Calculated properties

formula; symmetry; system; functional; result
K2MoO2S2; C2/c; holes; r2SCAN with spin–orbit coupling; "Seebeck coefficient at 900 K (doping 1e+18 per cm³) 737 μV/K; Seebeck coefficient at 900 K (doping 1e+19 per cm³) 539 μV/K; Seebeck coefficient at 900 K (doping 1e+20 per cm³) 340 μV/K; Seebeck coefficient at 900 K (doping 1e+21 per cm³) 138 μV/K"
Mn2WO7; No. 9; -; r2SCAN+U+rVV10; energy of formation -1.90 eV/atom